First-principles data

CoCrGeO₆ (P4₂nm, #102)
functional: r2SCAN+U
d ln μ/d ln V of the magnetic moment μ: 1.25
B: 251 GPa

SrPtSi₃ (I4mm, #107)
functional: DFT-r2SCAN
T_c using a Morel–Anderson pseudopotential μ* of 0.10: 2.9 K
T_c using a Morel–Anderson pseudopotential μ* of 0.16: 0.85 K

Sr₃In₂GeSi (Imm2, #44)
functional: DFT-r2SCAN
unscreened free-electron (Drude) plasma energy: 2.41 eV
smallest principal value of unscreened ħω_p: 0.92 eV
lowest plasmon energy ħω_pl: 0.67 eV
interband transition threshold: 0.70 eV
optical transparency window width ΔE above the plasmon: 0.03 eV
solar energy absorption of an opaque layer: 58 %

antiperovskite Sr3SnO (Pm-3m), Sn vacancy, in the growth that favours it most
functional: r2SCAN+rVV10 with HSE06 band edges
remark: further charges may be stable
defect formation energy of the +3 charge state for E_F at the valence band edge: 1.87 eV
defect formation energy of the +2 charge state for E_F at the valence band edge: 1.21 eV
defect formation energy of the +1 charge state for E_F at the valence band edge: 1.36 eV
defect formation energy of the 0 charge state for E_F at the valence band edge: 1.52 eV

BaNiIn₆ (P4/mmm, #123)
functional: DFT-r2SCAN
5p orbital population per Ba atom (occupied states): 5.9
mean energy of the filled barium 5p states measured from the Fermi level: -14.03 eV
3d orbital population per Ni atom (occupied states): 8.9
mean energy of the filled nickel 3d states measured from the Fermi level: -1.55 eV
5s orbital population per In atom (occupied states): 1.1
mean energy of the filled indium 5s states measured from the Fermi level: -5.81 eV

CsKCd₂SPo₂ (Cm, #8), biaxially strained by +3.6% in the (001) plane, cell otherwise fixed
functional: DFT-HSE06
calculated E_gap: 1.59 eV

Mn₃N₄ (Pnma, #62)
functional: DFT-r2SCAN
N_3d(E_F) of Mn in states/(eV·Mn atom): 0.33
N_2p(E_F) of N in states/(eV·N atom): 0.074

SrSn₂Cl₆·5H₂O (C2/c, #15), In at the Sn position
functional: r2SCAN+rVV10 with HSE06 band edges
emission FWHM at 300 K for electron capture in charge state 0: 0.69 eV